Formula	Space group	Method	Result
chalcopyrite cadmium germanium arsenide	-	PET-OMat-S (machine-learned potential)	volume of the unit cell 422.7 Å³; number of formula units Z 4
Al4Sb3As	P-43m	PBEsol	volume of the unit cell 221.1 Å³; number of formula units Z 1
Ba4MgSn	P4/mmm	PET-MAD-S 1.6 (machine-learned potential)	volume of the unit cell (Z = 1) 292.6 Å³; volume per atom 48.77 Å³
RbK3Cd2Pb2	Pm	r2SCAN	volume of the unit cell 319.1 Å³; number of formula units Z 1; volume per atom 39.89 Å³